First-principles data

At the DFT (r2SCAN) level, RhV3O9 (C2/c) shows an electron effective mass m* of 1.30 mₑ.
According to optB88-vdW, NiPdSn₂S₆ (Cm, no. 8) (on the lattice of PdPtSn2S6) has an electron effective mass m* of 0.48 mₑ.
At the DFT (r2SCAN) level, Y₆BiO₁₂ (R3̄, no. 148) shows an electron effective mass m* of 7.70 mₑ.
According to r2SCAN+rVV10, NaAcPo₂ (R3̄m, no. 166) has an electron effective mass m* of 0.44 mₑ.
According to r2SCAN+rVV10, K3PbMg2Cl9 (P-3m1) has an electron effective mass m* of 1.50 mₑ.
At the AM05 level, CuAlSSe (Pc, no. 7) (P1 order with 50% unlike pairs) shows an electron effective mass m* of 0.18 mₑ.
At the r2SCAN+rVV10 level, La₃AgSiTe₇ (P6₃, no. 173) shows an electron effective mass m* of 0.59 mₑ.
At the DFT (PBEsol) level, ScSbF6 (C2/m) (remark: doubtful) shows an electron effective mass m* of 1.10 mₑ.
At the DFT (r2SCAN) level, Sr₄ZrTi₃O₁₂ (Pmmm, no. 47) shows an electron effective mass m* of 0.85 mₑ.
According to HSE06+D3(BJ), Lu2S2BrI (Pmm2) has an electron effective mass m* of 0.54 mₑ.
According to r2SCAN+rVV10, Cs₂CdSnCl₆ (Fm3̄m, no. 225) has an electron effective mass m* of 0.33 mₑ.
At the DFT (r2SCAN) level, Sr₃Ca₂(PO₄)₃F (P1, no. 1) shows an electron effective mass m* of 0.52 mₑ.
According to DFT (r2SCAN), Bi₂PdAuO₆ (P2₁/c, no. 14) has an electron effective mass m* of 1.10 mₑ.
According to DFT (r2SCAN), yttrium oxycyanamide (P3̄m1, no. 164) has an electron effective mass m* of 0.82 mₑ.
At the r2SCAN+rVV10 level, C₃₄H₂₈N₄ (C2/m, no. 12) shows an electron effective mass m* of 14.00 mₑ.
According to r2SCAN+D4, La₂Te₂S (R3̄m, no. 166) (-3% biaxial strain in the (0001) plane) has an electron effective mass m* of 0.49 mₑ.
According to r2SCAN+U, LiCoRhF₆ (P4₂nm, no. 102) has an electron effective mass m* of 4.50 mₑ.
According to r2SCAN+rVV10, Ag₃PTe₄ (Pmn2₁, no. 31) has an electron effective mass m* of 0.12 mₑ.
At the SG4 level, In₇GaAl₂P₆As₄ (C2, no. 5) shows an electron effective mass m* of 0.06 mₑ.
At the HISS level, MgSnGe₂O₆ (R3, no. 146) shows an electron effective mass m* of 0.36 mₑ.
At the DFT (r2SCAN) level, La₂Ga₄O₉ (Pbam, no. 55) shows an electron effective mass m* of 0.40 mₑ.
According to DFT (r2SCAN), Cs₂PbZn₂Te₄ (C2/m, no. 12) (remark: doubtful) has an electron effective mass m* of 0.35 mₑ.
At the DFT (r2SCAN) level, Ba₂BiO₃F (P4/nmm, no. 129) shows an electron effective mass m* of 0.65 mₑ.
At the HSE06 with spin-orbit coupling where it matters, over all directions level, GeO(SO₄) (C2/c, no. 15) shows an electron effective mass m* of 0.67 mₑ.
At the GLLB-SC level, CoI₃ (C2/m, no. 12) (remark: doubtful) shows an electron effective mass m* of 1.14 mₑ.
According to DFT (r2SCAN), Sr₂Fe₂As₂N (C2/m, no. 12) has an electron effective mass m* of 1.30 mₑ.
At the r2SCAN+rVV10 level, CuScTe₂ (R3m, no. 160) shows an electron effective mass m* of 0.62 mₑ.
According to DFT (r2SCAN), Rb2NaInI4 (P2/m) has an electron effective mass m* of 0.55 mₑ.
At the r2SCAN+rVV10 level, Rb₃K₂InI₆ (C2/m, no. 12) shows an electron effective mass m* of 0.67 mₑ.
At the r2SCAN+rVV10 level, K5AuP2 (P63/mmc) shows an electron effective mass m* of 0.33 mₑ.
According to r2SCAN+rVV10, NaTl₂InCl₄ (P2/m, no. 10) has an electron effective mass m* of 0.50 mₑ.
According to r2SCAN+U, Dy2V2O7 (Fd-3m) has an electron effective mass m* of 0.60 mₑ.